DFT results

DFT-PBEsol gives Hf2ZrGa3 in Cmmm (remark: without LO-TO splitting) an ω_max(Γ) of 222 cm^-1.